* Cu$_{2}$PdCa$_{2}$ (space group Immm, orthorhombic): r²SCAN product of λ and the phonons' mean square energy in r2SCAN, with any correction for spin-orbit coupling 48 meV², logarithmic mean energy of the phonons that couple in r2SCAN, with any correction for spin-orbit coupling 10.3 meV
* InRhCa (space group Pnma, orthorhombic): r²SCAN product of λ and the phonons' mean square energy in r2SCAN, with any correction for spin-orbit coupling 59 meV², logarithmic mean energy of the phonons that couple in r2SCAN, with any correction for spin-orbit coupling 10.7 meV